1. amorphous Al48Ta28Si24 oxide: HSE06 (remark: a learned potential made the glass) computed gap with tail states 4.873 eV
2. AlZn2 [C2/m, no. 12], lattice fixed to that of Au2Al: optB88-vdW density of states within about 0.2 eV of the Fermi level 0.344 states/eV per atom